Formula & Symmetry & Functional & Conventional cell volume [Å³] & Number of formula units Z \\
\hline
ZrTiAs$_{2}$Se$_{2}$ & C2/c, no. 15 & PET-OMAD-S (machine-learned potential) & 450.0 & 4 \\